Pd(AsF6)2 (P-1, #2), hole-type charge carriers by HSE06 with spin–orbit coupling (remark: The holes are so heavy that they may hop rather than move in bands, which the calculation assumes) → thermoelectric power (TEP) at 600 K with doping of 1e+18 per cubic centimetre 800 uV/K, thermoelectric power (TEP) at 600 K with doping of 1e+19 per cubic centimetre 602 uV/K, thermoelectric power (TEP) at 600 K with doping of 1e+20 per cubic centimetre 403 uV/K, thermoelectric power (TEP) at 600 K with doping of 1e+21 per cubic centimetre 197 uV/K
BaSn3Te4 (Cmmm), holes by HSE06 with spin–orbit coupling → thermoelectric power (TEP) at 600 K with doping of 1e+18 per cubic centimetre 411 uV/K, thermoelectric power (TEP) at 600 K with doping of 1e+19 per cubic centimetre 259 uV/K, thermoelectric power (TEP) at 600 K with doping of 1e+20 per cubic centimetre 180 uV/K, thermoelectric power (TEP) at 600 K with doping of 1e+21 per cubic centimetre 87 uV/K